DFT results

* GaRhHfSc [P4mm]: r2SCAN plasma frequency 4.17 eV, RMS Fermi velocity 4.91 ×10⁵ m/s, ρ·λ 14.4 ×10⁻¹⁶ Ω m², ω_p,min 4.07 eV, maximum Drude plasma frequency 4.22 eV, resistivity–mean free path product along the best axis 13.9 ×10⁻¹⁶ Ω m²
* Ga3PSb2 [P3m1]: PBEsol (remark: metallic, and in good metals electrons carry most of the heat; the lattice part leaves out scattering by electrons, so may be too high) lowest zone-centre optic mode frequency (negative when imaginary) 40.23 1/cm, average lattice thermal conductivity at room temperature 16.16 W/(m K), in-plane (⊥ c) lattice thermal conductivity at room temperature 16.78 W/(m K), lattice thermal conductivity parallel to c (300 K) 14.91 W/(m K), κ_l,avg (300 K, no isotope scattering) 16.45 W/(m K)
* AcCeK2Se4 [P2/m]: r2SCAN+rVV10 net magnetic moment μ 0.0 μB per atom
* Ag2RbSbS4 [P3221], r2SCAN+rVV10 optimized structure: r2SCANh calculated smallest direct gap 1.79 eV
* LaPtPdGa2 [P4/nmm], (100) surface, 8.6 Å film: HSE12s electron work function 3.9 eV
* wolframite NbInO4(11-1) surface, top layer O, then O and O, from the bulk band edges: HSE06 surface electron affinity (EA) 3.6 eV
* InScS3 [I41/amd], ISPIN = 1: r2SCAN+rVV10 formation energy from the elements -1.5 eV atom⁻¹
* AgCaGeSi2 [I4mm]: optB88-vdW volume 20 Å³/atom
* PtTi on top of a-HfSiO4: r2SCAN with HSE06 band edges (remark: a learned potential made the glass; doubtful) φ_Bp 4.75 eV
* non-crystalline O62.5Al25Hf12.5, N dopant on an O site: HSE06 (remark: this method failed its lab check; a learned potential made the glass) standard deviation of the (+1/0) charge transition level above the VBM across sites 0.40 eV, standard deviation of the (0/-1) charge transition level above the VBM across sites 0.29 eV, standard deviation of the (+1/-1) charge transition level above the VBM across sites 0.17 eV
* In2CdGeAs4 [I-42m], small hole polaron: r2SCAN+rVV10 (remark: no self-trapped carrier was found) self-trapping energy 0.00 eV
* TaAg3Se4 [P-43m]: r2SCAN+rVV10 elastic shear modulus 9.5 GPa, tensile modulus 25.1 GPa, Poisson's ratio 0.32, crystallographic density D_x 5.85 g/cc, bulk modulus −V(∂P/∂V) 23.6 GPa, universal anisotropic index 1.9
* GaCu3Sc4 [R-3m]: r2SCAN ρλ along the worst axis 11.4 ×10⁻¹⁶ Ω m²
* Cu2CaF6 [I4/mmm]: r2SCAN splitting between the top valence band and the next same-spin band 0.00 eV
* Cd0.0625Mg0.9375Se0.9375Te0.0625/InP, coherently strained to (110)-oriented InP: HSE06 + SOC barrier height for holes going from Cd0.0625Mg0.9375Se0.9375Te0.0625 to InP -1.045 eV, calculated band gap E_g of Cd0.0625Mg0.9375Se0.9375Te0.0625 3.075 eV, calculated band gap E_g of InP 1.384 eV
* Ba3MgTe2S3 [P63/mcm]: r2SCAN+rVV10 net magnetic moment μ 0.0 μB per atom